r2SCAN+rVV10 predicts that V3Si4O10F2 in C2/m has a cell volume (Z = 2) of 452.2 Å³.

r2SCAN gives La6Co2Sn in C2/m a unit-cell volume (Z = 2) of 521.8 Å³ and a volume per atom of 28.99 Å³.

SevenNet-l3i5 (machine-learned potential) gives BaMgAu2Cd in C2 a unit-cell volume of 795.5 Å³ and a number of formula units Z of 6.

vdW-DF-C09 predicts that rock-salt bismuth monoselenide has a unit cell volume of 230.9 Å³, a number of atoms in the cell of 8 and a volume per atom of 28.87 Å³.